chalcopyrite lithium gallium telluride
functional: PBE
unit cell volume (16 atoms): 492.5 Å³

IrCo3 (C2/m)
functional: SevenNet-0 (machine-learned potential)
unit cell volume (8 atoms): 93.76 Å³

Sb1 Te3 Y4 (Pm3̄m)
functional: r2SCAN
unit cell volume (Z = 1): 235.2 Å³
volume per atom: 29.40 Å³

Cu2 S4 Si1 Sr1 (I4̄2m)
functional: LDA
unit cell volume (Z = 2): 297.8 Å³
volume per atom: 18.61 Å³

Zn3SeS2 (Cc)
functional: r2SCAN
unit cell volume: 493.9 Å³
number of formula units Z: 4
volume per atom: 20.58 Å³

N3 Os1 Rb4 (P1̄)
functional: r²SCAN+rVV10
unit cell volume (Z = 2): 392.0 Å³
volume per atom: 24.50 Å³

beta-copper(I) bromide
functional: PBE
unit cell volume: 93.88 Å³
number of formula units Z: 2
volume per atom: 23.47 Å³

HfGeO4 (P4/mmm)
functional: PBE
unit cell volume (6 atoms): 61.73 Å³

Ba5 S6 Sn1 (C2/m)
functional: PBEsol
unit cell volume (Z = 2): 730.5 Å³

Ti2CSi (Pmn21)
functional: PET-OMat-S (machine-learned potential)
unit cell volume (Z = 2): 98.23 Å³

Au6 Ba2 Ge1 Si1 (P4mm)
functional: PET-MAD-S 1.6 (machine-learned potential)
unit cell volume: 232.6 Å³
number of formula units Z: 1
volume per atom: 23.26 Å³

BaAu2SiSe4 (I222)
functional: PET-OMat-S (machine-learned potential)
unit cell volume: 457.3 Å³
number of atoms in the cell: 16

Mg1 Se1 Te4 Zn4 (Imm2)
functional: LDA
unit cell volume: 544.3 Å³
number of formula units Z: 2
volume per atom: 27.22 Å³

Co6GeSi (P-6m2)
functional: r2SCAN
unit cell volume: 87.36 Å³
number of atoms in the cell: 8
volume per atom: 10.92 Å³

Sc2 Si3 (Immm)
functional: r2SCAN
unit cell volume (10 atoms): 169.4 Å³

C1 Ge4 Si1 (P3m1)
functional: GFN1-xTB (tight binding)
unit cell volume: 122.1 Å³
number of atoms in the cell: 6